- CaBeAsH (P3m1): r2SCAN+rVV10 magnetic moment 0.00 μB/formula unit
- cubic CaMn7O12: r2SCAN+U magnetic moment 27.0 μB/formula unit
- Li2CrVO4 (P2/m): r2SCAN+U magnetic moment 1.00 μB/formula unit
- Fe6PtNi (P4/mmm): LDA (remark: another spin order may be lower) magnetic moment 16.29 μB/formula unit
- YS2F (Cmmm): r2SCAN+rVV10 magnetic moment 0.00 μB/formula unit
- Mn2NiMoO6 (R3): PBEsol magnetic moment 6.90 μB/formula unit
- Sr16Ag2Zr3Ti11O46(O2) (P1): r2SCANh magnetic moment 0.00 μB/formula unit
- TlCdO(OH)2F (P21): HSE06+D3 magnetic moment 0.00 μB/formula unit
- CuCrS2 (R3m): r2SCAN magnetic moment 0.00 μB/formula unit
- AgCrAs2O7 (C2): PBE+U (remark: another spin order may be lower) magnetic moment 3.00 μB/formula unit
- Co4Si (I4/m): PBEsol magnetic moment 4.1 μB/formula unit
- Ba2HfZrO6 (Fm-3m): PBEsol magnetic moment 0.00 μB/formula unit
- U2Ir2Sn (P4/mbm): LDA (remark: other calculations of this phase find no net moment) magnetic moment 1.67 μB/formula unit
- PtAu2CrO6 (P2/m): r2SCAN+U (remark: the magnetic order is undecided) magnetic moment 2.36 μB/formula unit
- Ba8RuTa15O48 (P312): r2SCAN (remark: the magnetic order is undecided) magnetic moment 3.00 μB/formula unit
- Na4NiO4 (C2/m): SCAN+rVV10 (remark: another spin order may be lower) magnetic moment 2.00 μB/formula unit
- Cs2RbNi2F9 (P63/mmc): PBE+U (remark: another spin order may be lower) magnetic moment 6.01 μB/formula unit
- FeCo2Ni (I-4m2): r2SCAN magnetic moment 7.01 μB/formula unit
- Ti2Ta3C3N2 (Immm): r2SCAN magnetic moment 0.00 μB/formula unit
- Fe7Pd6 (Pbam): r2SCAN magnetic moment 22.28 μB/formula unit
- Fe10CoNi (P-1): r2SCAN (remark: another spin order may be lower) magnetic moment 29.64 μB/formula unit
- Co4PdNi (P-6m2): r2SCAN+SOC (remark: another spin order may be lower) magnetic moment 8.40 μB/formula unit
- Hf2Ir2SnTe (P-4m2): r2SCAN+rVV10 magnetic moment 0.00 μB/formula unit
- InMo4O6 (P4/mbm): r2SCAN magnetic moment 0.00 μB/formula unit